| crystal | space group | case | method | remark | result |
|---|---|---|---|---|---|
| Pd2Pt5Zn | I4/mmm | - | r2SCAN meta-GGA | - | hull distance 0.0 meV/atom; cohesive energy 4.98 eV atom⁻¹; D(EF) 0.83 per eV per atom; γ_bare 15.68 mJ/(mol K²); mass density 17.45 g cm⁻³; formation energy E_f calculated with spin–orbit coupling (SOC) -0.207 eV atom⁻¹ |
| Ni3AuSi6 | R-3m | - | r2SCAN meta-GGA | - | CV at 50 K 35 J/(mol K); CV at 100 K 96 J/(mol K); CV at 200 K 182 J/(mol K); CV at 298 K 214 J/(mol K); CV at 600 K 240 J/(mol K); CV at 1000 K 246 J/(mol K) |
| Co5NiAl2 | I4/mmm | - | PBEsol+DMFT | - | electronic heat capacity coefficient 85.60 mJ/(mol K²) |
| amorphous Al50Si50 oxynitride with 8% N | - | - | r²SCAN+rVV10 | a learned potential made the glass | vibrational contribution to the entropy at 300 K 1.61 k_B per atom; ZPE 98.7 meV/atom |
| TiFeRh2 | P4/mmm | - | r2SCAN meta-GGA | - | hull distance 46 meV/atom; cohesive energy 5.62 eV atom⁻¹; D(EF) 0.77 per eV per atom; γ_bare 7.20 mJ/(mol K²); mass density 9.33 g cm⁻³ |
| NiPd14Pt | Amm2 | - | r2SCAN meta-GGA | - | hull distance 25 meV/atom; cohesive energy 4.23 eV atom⁻¹; D(EF) 1.16 per eV per atom; γ_bare 43.8 mJ/(mol K²); mass density 12.21 g cm⁻³; formation energy E_f calculated with spin–orbit coupling (SOC) 0.007 eV atom⁻¹ |
| C2H3N | Cmc21 | - | r²SCAN+rVV10 | - | S_vib(50 K) 8.4 J/(mol K); S_vib(100 K) 27.6 J/(mol K); S_vib(200 K) 58.8 J/(mol K); S_vib(298 K) 82.8 J/(mol K); S_vib(600 K) 137.4 J/(mol K); S_vib(1000 K) 190.2 J/(mol K) |
| LaRu2SiAs | I4mm | (100) surface, 6.3 Å film | PBEsol+DMFT | - | electronic heat capacity coefficient 13.815 mJ/(mol K²) |
| Ba3Pd4Bi4 | Immm | - | r²SCAN+rVV10 | - | hull distance 13 meV/atom; cohesive energy 3.92 eV atom⁻¹; D(EF) 0.44 per eV per atom; γ_bare 11.4 mJ/(mol K²); mass density 8.74 g cm⁻³; formation energy E_f calculated with spin–orbit coupling (SOC) -0.743 eV atom⁻¹ |
| Cu2SiSe2S | Cmc21 | - | r2SCAN meta-GGA | - | S_vib(50 K) 23.4 J/(mol K); S_vib(100 K) 67.8 J/(mol K); S_vib(200 K) 141.6 J/(mol K); S_vib(298 K) 193.8 J/(mol K); S_vib(600 K) 292.8 J/(mol K); S_vib(1000 K) 368.4 J/(mol K) |
| Hf3ZrO | Pm-3m | - | DFT (PBEsol) | - | lowest zone-center optical phonon frequency (negative if imaginary) 114.3 cm-1; average linear thermal expansion coefficient at 300 K 6.896 ×10⁻⁶ K⁻¹; Grüneisen parameter at 300 K 1.393; isobaric heat capacity at 300 K 116.80 J/(mol K); entropy at 298.15 K 171.70 J/(mol K) |
| Nb3ZnIn2 | P4/mmm | under an applied pressure of 6 GPa | PBEsol+DMFT | - | electronic heat capacity coefficient 6.858 mJ/(mol K²) |